Q: What does r²SCAN+rVV10 give for La<sub>2</sub>InBi<sub>4</sub> intermetallic [P-4m2, no. 115]?
A: The theoretical bandgap is 0.00 eV.

Task: estimate the DD-r²SCANH with spin-orbit coupling result for Y3ScSi4O14 [P2].
Answer: theoretical bandgap 8.29 eV

Task: estimate the DFT-HSE06 result for ordered Cd<sub>0.75</sub>Zn<sub>0.25</sub>S<sub>0.75</sub>Te<sub>0.25</sub> [P3m1, no. 156].
Answer: theoretical bandgap 0.62 eV

Task: estimate the DFT-r2SCAN result for NbRh<sub>2</sub>Au intermetallic [Pmmn, no. 59].
Answer: theoretical bandgap 0.00 eV

Task: estimate the DFT-HSE06 result for Br<sub>2</sub>Rh<sub>2</sub>SeTe [Cm, no. 8].
Answer: theoretical bandgap 1.57 eV

Task: estimate the HSEsol result for Ca7Ag16GaTe16 [P-3m1].
Answer: theoretical bandgap 0.00 eV

Q: What does DFT-HSE06 give for sodium silver titanium sulfide (NaAg<sub>3</sub>TiS<sub>4</sub>) [P-43m, no. 215]?
A: The theoretical bandgap is 2.48 eV.

Task: estimate the HSEsol result for Ag<sub>32</sub>OSe<sub>31</sub>Zr<sub>8</sub> [Cm, no. 8].
Answer: theoretical bandgap 1.73 eV

Task: estimate the DFT-HSE06 result for ClHoO<sub>4</sub>W [C2/m, no. 12] (remark: 4f levels left out).
Answer: theoretical bandgap 4.46 eV

Q: What does DFT-HSE06 give for OS<sub>3</sub>W<sub>6</sub> [Amm2, no. 38]?
A: The theoretical bandgap is 0.00 eV.

Task: estimate the GW (G₀W₀@r²SCAN) result for As<sub>2</sub>B<sub>3</sub>GaN<sub>2</sub> [Pmm2, no. 25].
Answer: theoretical bandgap 0.36 eV

Q: What does DFT-HSE06 give for manganese uranium iodide (MnUI<sub>6</sub>) [P-31m, no. 162]?
A: The theoretical bandgap is 2.41 eV.